Calculated properties

- PrRhSn (space group P-62m, no. 189): r2SCAN+rVV10 ħω_p (max) 3.31 eV, plasma frequency ratio (largest/intermediate) 1.3
- K2BaNi2P2 (space group C2/m, no. 12): r2SCAN+rVV10 ħω_p (max) 3.98 eV, plasma frequency ratio (largest/intermediate) 3.9